[PET-MAD-S 1.6 (machine-learned potential)] InGa₄AlSb₆ (space group P3m1): volume of the unit cell (12 atoms) = 360.0 Å³
[r²SCAN+rVV10] Sr₂Eu₂In₂N (space group I4₁/amd): volume of the conventional unit cell (28 atoms) = 779.8 Å³, volume per atom = 27.85 Å³